According to vdW-DF-cx, wurtzite-derived ZnSiN2 has a conventional cell volume of 166.8 Å³, a number of formula units Z of 4 and a volume per atom of 10.42 Å³.
At the r2SCAN meta-GGA level, TaNb2W3Al2 (C2) shows a cell volume (Z = 2) of 261.3 Å³ and a volume per atom of 16.33 Å³.
According to r2SCAN+D3(BJ)+SOC, Ba2Pt3AgSn4 (P-4m2, tetragonal) has a unit cell volume (Z = 1) of 242.0 Å³.
According to GGA-PBEsol, ordered FrLiHgTe1.5Se0.5 (C2, monoclinic) has a unit-cell volume of 640.2 Å³, a number of atoms in the cell of 20 and a volume per atom of 32.01 Å³.
According to AM05, ordered Mg0.5Cd0.5S0.75Te0.25 (R3m, rhombohedral) has a unit cell volume (hexagonal axes, 24 atoms) of 643.9 Å³.
According to PET-OMat-S (machine-learned potential), YFeB (P4/nmm) has a volume of the conventional unit cell (Z = 2) of 96.01 Å³ and a volume per atom of 16.00 Å³.
According to GGA-PBE, HfZr2O6 (I4/mmm, tetragonal) has a volume of the conventional unit cell of 199.8 Å³ and a number of atoms in the cell of 18.
According to vdW-DF3-opt1, Cu7Ga (Fm-3m, cubic) has a cell volume (Z = 4) of 373.7 Å³.
At the r2SCAN meta-GGA level, Co2Al2Si3 (C2/m, monoclinic) shows a conventional cell volume of 193.6 Å³, a number of formula units Z of 2 and a volume per atom of 13.83 Å³.
At the PW91 level, ordered Zr0.5Hf0.5N (P-6m2, hexagonal) shows a unit cell volume of 47.63 Å³ and a number of atoms in the cell of 4.
According to r2SCAN+rVV10, AsS7 (P1, triclinic) has a volume of the conventional unit cell of 424.5 Å³ and a number of atoms in the cell of 16.
According to Tersoff (force field), Si5Ge3 (P-43m, cubic) has a unit cell volume of 167.6 Å³ and a number of formula units Z of 1.
At the r2SCAN+D3(BJ)-ATM level, CaMg6Zn6 (P6/mmm, hexagonal) shows a volume of the unit cell of 237.6 Å³, a number of atoms in the cell of 13 and a volume per atom of 18.28 Å³.
At the vdW-DF2 level, SiS2-type BeBr2 shows a conventional cell volume (Z = 4) of 341.2 Å³.
At the MACE-MPA-0 (machine-learned potential) level, PtNi3GeSi3 (Pm, monoclinic) shows a conventional cell volume of 106.6 Å³ and a number of formula units Z of 1.
At the PET-OMat-S (machine-learned potential) level, Co4RhVS8 (R3m) shows a unit cell volume (hexagonal axes) of 649.4 Å³, a number of atoms in the cell of 42 and a volume per atom of 15.46 Å³.
At the HSE06 hybrid DFT level, ZnAu2GeO4 (I-42d, tetragonal) shows a unit-cell volume (32 atoms) of 485.8 Å³.
According to GGA-PBEsol, ZnIn2SnN4 (Pm, monoclinic) has a unit cell volume of 115.9 Å³ and a number of atoms in the cell of 8.
According to GGA-PBEsol, TaPbSeS (C2/m, monoclinic) has a unit cell volume (Z = 8) of 718.7 Å³.
At the HISS level, V2FeW (P4/mmm, tetragonal) shows a cell volume V of 51.98 Å³ and a number of atoms in the cell of 4.
According to GGA-PBEsol, WC-type MoN (P-6m2, hexagonal) has a unit cell volume of 19.80 Å³, a number of atoms in the cell of 2 and a volume per atom of 9.898 Å³.
According to SOGGA, Nb3Al2 (P4/mbm, tetragonal) has a unit cell volume (Z = 2) of 167.0 Å³.
At the r2SCAN meta-GGA level, In2AlAs3 (Imm2, orthorhombic) shows a unit cell volume (12 atoms) of 317.1 Å³.
According to rev-vdW-DF2, Cu3Sn (Pm-3m, cubic) has a cell volume (Z = 1) of 57.44 Å³.
At the rev-vdW-DF2 level, Nb3MoN4 (P-6m2, hexagonal) shows a unit cell volume of 83.76 Å³ and a number of formula units Z of 1.
At the r2SCAN meta-GGA level, α-B (R-3m, rhombohedral) shows a volume of the conventional unit cell (hexagonal axes, 36 atoms) of 260.2 Å³ and a volume per atom of 7.229 Å³.
At the MACE-MPA-0 (machine-learned potential) level, Sc2TiB6 (P6/mmm) shows a cell volume V (9 atoms) of 86.00 Å³.
At the PET-OMat-S (machine-learned potential) level, ZrVMo (Imma, orthorhombic) shows a cell volume (Z = 4) of 209.6 Å³.
At the DFT-LDA level, InGaAsI (P-6m2) (remark: doubtful: it relaxed to a cell whose proportions differ from the given one's by over 8%) shows a unit-cell volume of 238.2 Å³ and a number of formula units Z of 2.
According to HSE06+D3, CoMoF7 (Imma, orthorhombic) has a cell volume (Z = 4) of 548.6 Å³.
According to PET-OMat-S (machine-learned potential), Gd3Pd3CdSn2 (Amm2, orthorhombic) has a conventional cell volume (18 atoms) of 407.1 Å³ and a volume per atom of 22.62 Å³.
At the GGA-PBEsol level, Fe4AsP (Imma, orthorhombic) (remark: not the ground state) shows a volume of the conventional unit cell of 275.2 Å³, a number of formula units Z of 4 and a volume per atom of 11.47 Å³.